Cu5GaSi (Cmcm)
functional: r²SCAN
ħω_p: 5.73 eV
v_F,rms: 7.90 ×10⁵ m/s
product of electrical resistivity ρ and carrier mean free path λ: 12.6 ×10⁻¹⁶ Ω m²
smallest principal plasma frequency: 5.26 eV
max. plasma freq.: 5.98 eV
resistivity–mean free path product along the best axis: 11.5 ×10⁻¹⁶ Ω m²